| crystal | space group | method | result |
|---|---|---|---|
| orthorhombic SrMgHfTiO6 | Pmmm | MACE-MPA-0 (machine-learned potential) | volume of the conventional unit cell 127.8 Å³; number of atoms in the cell 10; volume per atom 12.78 Å³ |
| rhombohedral BaAgAl2 | R-3m | MS-PBEl | volume of the conventional unit cell (hexagonal axes) 327.0 Å³; number of formula units Z 3; volume per atom 27.25 Å³ |
| monoclinic Hf2ZrGeSi2N8 | C2 | MACE-MPA-0 (machine-learned potential) | volume of the conventional unit cell 344.1 Å³; number of formula units Z 2 |
| triclinic TlTa4Sb11O32 | P1 | r2SCAN meta-GGA | volume of the conventional unit cell (Z = 1) 642.7 Å³ |
| trigonal Ru5Ni2Si2Ge2 | P3m1 | DFT (PBEsol) | volume of the conventional unit cell (11 atoms) 146.7 Å³ |
| monoclinic HoCoFeCl7 | C2 | r2SCAN+U+rVV10 | volume of the conventional unit cell 895.6 Å³; number of formula units Z 4 |
| YSi2 | P6/mmm | DFT-LDA | volume of the conventional unit cell 54.51 Å³; number of formula units Z 1 |
| wakefieldite (YVO4) | - | r2SCAN meta-GGA | volume of the conventional unit cell (Z = 4) 319.4 Å³; volume per atom 13.31 Å³ |
| monoclinic NaBaBO3 | C2/m | r2SCAN meta-GGA | volume of the conventional unit cell 323.5 Å³; number of formula units Z 4 |
| trigonal LiAgCu | P3m1 | r2SCAN+D3(BJ) | volume of the conventional unit cell 42.11 Å³; number of formula units Z 1 |
| monoclinic AgIn(SO4)2 | C2/m | HSE06 hybrid DFT | volume of the conventional unit cell 347.3 Å³; number of formula units Z 2 |
| monoclinic FeRu3P4 | C2 | HSE06 hybrid DFT | volume of the conventional unit cell 209.4 Å³; number of formula units Z 2; volume per atom 13.09 Å³ |
| Nd3Ni6Si2 | Im-3m | DFT (PBE) | volume of the conventional unit cell 711.9 Å³; number of atoms in the cell 44 |
| rhombohedral Pt3Tl4 | R-3m | r2SCAN meta-GGA | volume of the conventional unit cell (hexagonal axes, 21 atoms) 484.7 Å³ |
| orthorhombic Nb6Mn6ZnGaSi4 | Pmm2 | r2SCAN meta-GGA | volume of the conventional unit cell (Z = 1) 269.5 Å³ |
| triclinic BaAgF6 | P-1 | r2SCAN+rVV10 | volume of the conventional unit cell (Z = 1) 112.0 Å³ |
| orthorhombic TiGe2SiO8 | Pmmn | MACE-MPA-0 (machine-learned potential) | volume of the conventional unit cell 227.8 Å³; number of atoms in the cell 24 |
| Cu2CdSiS2Se2 | C2 | HSE06 hybrid DFT | volume of the conventional unit cell 336.2 Å³; number of atoms in the cell 16; volume per atom 21.01 Å³ |
| Sn2PtS4Se2 | C2/m | rVV10 | volume of the conventional unit cell (Z = 2) 420.2 Å³; volume per atom 23.34 Å³ |
| monoclinic Ba2AlSn3 | Cm | r2SCAN meta-GGA | volume of the conventional unit cell (12 atoms) 413.2 Å³ |
| tetragonal CsPbI3 | P4/mbm | PET-MAD-S 1.6 (machine-learned potential) | volume of the conventional unit cell 492.2 Å³; number of atoms in the cell 10 |
| LaAs | F-43m | DFT-LDA | volume of the conventional unit cell (8 atoms) 299.1 Å³; volume per atom 37.39 Å³ |
| TiPdPt2 | P4/nmm | r2SCAN meta-GGA | volume of the conventional unit cell 120.3 Å³; number of formula units Z 2 |
| orthorhombic Pd(IO3)2 | Pbca | revPBE+D3 | volume of the conventional unit cell 533.9 Å³; number of formula units Z 4; volume per atom 14.83 Å³ |